First-principles data

## VGa3 in #139
r2SCAN meta-GGA results
plasma frequency: 1.35 eV
rms Fermi velocity: 2.23 ×10⁵ m/s
resistivity times mean free path: 69.6 ×10⁻¹⁶ Ω m²
lowest plasma frequency: 1.27 eV
highest plasma frequency: 1.52 eV
resistivity times mean free path along best axis: 54.6 ×10⁻¹⁶ Ω m²

## Co3Ni12Al in P4/mmm
r2SCAN meta-GGA results
plasma frequency: 5.14 eV
rms Fermi velocity: 3.63 ×10⁵ m/s
resistivity times mean free path: 9.16 ×10⁻¹⁶ Ω m²
lowest plasma frequency: 4.49 eV
highest plasma frequency: 5.43 eV
resistivity times mean free path along best axis: 7.78 ×10⁻¹⁶ Ω m²

## Zr9Mo4Ir in #194
r2SCAN meta-GGA results
plasma frequency: 2.09 eV
rms Fermi velocity: 2.00 ×10⁵ m/s
resistivity times mean free path: 24.7 ×10⁻¹⁶ Ω m²
lowest plasma frequency: 2.07 eV
highest plasma frequency: 2.14 eV
resistivity times mean free path along best axis: 24.7 ×10⁻¹⁶ Ω m²

## BaMg4 in #139
r2SCAN meta-GGA results
plasma frequency: 4.22 eV
rms Fermi velocity: 6.41 ×10⁵ m/s
resistivity times mean free path: 19.3 ×10⁻¹⁶ Ω m²
lowest plasma frequency: 3.99 eV
highest plasma frequency: 4.33 eV
resistivity times mean free path along best axis: 18.6 ×10⁻¹⁶ Ω m²

## Sc6Te3Se2S in #12
r2SCAN meta-GGA results
plasma frequency: 0.76 eV
rms Fermi velocity: 2.05 ×10⁵ m/s
resistivity times mean free path: 218 ×10⁻¹⁶ Ω m²
lowest plasma frequency: 0.50 eV
highest plasma frequency: 1.01 eV
resistivity times mean free path along best axis: 142 ×10⁻¹⁶ Ω m²

## La4Ni2Sn5 in #12
r2SCAN meta-GGA results
plasma frequency: 2.62 eV
rms Fermi velocity: 3.55 ×10⁵ m/s
resistivity times mean free path: 27.0 ×10⁻¹⁶ Ω m²
lowest plasma frequency: 1.60 eV
highest plasma frequency: 3.04 eV
resistivity times mean free path along best axis: 20.3 ×10⁻¹⁶ Ω m²

## Ti3FeCo2 in P4/mmm
r2SCAN meta-GGA results
plasma frequency: 4.35 eV
rms Fermi velocity: 4.46 ×10⁵ m/s
resistivity times mean free path: 12.1 ×10⁻¹⁶ Ω m²
lowest plasma frequency: 4.22 eV
highest plasma frequency: 4.41 eV
resistivity times mean free path along best axis: 11.6 ×10⁻¹⁶ Ω m²

## α-CaGe2
r2SCAN meta-GGA results
plasma frequency: 1.49 eV
rms Fermi velocity: 4.50 ×10⁵ m/s
resistivity times mean free path: 112 ×10⁻¹⁶ Ω m²
lowest plasma frequency: 1.42 eV
highest plasma frequency: 1.53 eV
resistivity times mean free path along best axis: 102 ×10⁻¹⁶ Ω m²

## Sc3IrZn8 in #160
r2SCAN meta-GGA results
plasma frequency: 2.36 eV
rms Fermi velocity: 3.01 ×10⁵ m/s
resistivity times mean free path: 28.0 ×10⁻¹⁶ Ω m²
lowest plasma frequency: 1.41 eV
highest plasma frequency: 2.71 eV
resistivity times mean free path along best axis: 21.2 ×10⁻¹⁶ Ω m²

## Fe2Ni8Sn in #12
r2SCAN meta-GGA results
plasma frequency: 4.87 eV
rms Fermi velocity: 3.81 ×10⁵ m/s
resistivity times mean free path: 11.3 ×10⁻¹⁶ Ω m²
lowest plasma frequency: 4.53 eV
highest plasma frequency: 5.18 eV
resistivity times mean free path along best axis: 9.48 ×10⁻¹⁶ Ω m²

## FeV2Se4 in #12
r2SCAN meta-GGA results
plasma frequency: 0.82 eV
rms Fermi velocity: 1.78 ×10⁵ m/s
resistivity times mean free path: 141 ×10⁻¹⁶ Ω m²
lowest plasma frequency: 0.59 eV
highest plasma frequency: 1.13 eV
resistivity times mean free path along best axis: 78.0 ×10⁻¹⁶ Ω m²

## Co2Ir3Pt2 in Cmmm
r2SCAN meta-GGA results
plasma frequency: 5.77 eV
rms Fermi velocity: 4.41 ×10⁵ m/s
resistivity times mean free path: 7.15 ×10⁻¹⁶ Ω m²
lowest plasma frequency: 3.05 eV
highest plasma frequency: 6.96 eV
resistivity times mean free path along best axis: 5.13 ×10⁻¹⁶ Ω m²

## ZrBeHg in #63
r2SCAN meta-GGA results
plasma frequency: 3.34 eV
rms Fermi velocity: 4.40 ×10⁵ m/s
resistivity times mean free path: 20.5 ×10⁻¹⁶ Ω m²
lowest plasma frequency: 2.08 eV
highest plasma frequency: 4.08 eV
resistivity times mean free path along best axis: 14.4 ×10⁻¹⁶ Ω m²

## Mg3RhGa3 in #12
r2SCAN meta-GGA results
plasma frequency: 5.04 eV
rms Fermi velocity: 7.24 ×10⁵ m/s
resistivity times mean free path: 15.3 ×10⁻¹⁶ Ω m²
lowest plasma frequency: 3.22 eV
highest plasma frequency: 6.60 eV
resistivity times mean free path along best axis: 9.79 ×10⁻¹⁶ Ω m²

## Pd8AuSb2 in #12
r2SCAN meta-GGA results
plasma frequency: 4.11 eV
rms Fermi velocity: 4.66 ×10⁵ m/s
resistivity times mean free path: 14.6 ×10⁻¹⁶ Ω m²
lowest plasma frequency: 3.88 eV
highest plasma frequency: 4.30 eV
resistivity times mean free path along best axis: 13.3 ×10⁻¹⁶ Ω m²

## Nb3V5 in #65
r2SCAN meta-GGA results
plasma frequency: 4.59 eV
rms Fermi velocity: 3.19 ×10⁵ m/s
resistivity times mean free path: 8.39 ×10⁻¹⁶ Ω m²
lowest plasma frequency: 3.29 eV
highest plasma frequency: 5.60 eV
resistivity times mean free path along best axis: 5.79 ×10⁻¹⁶ Ω m²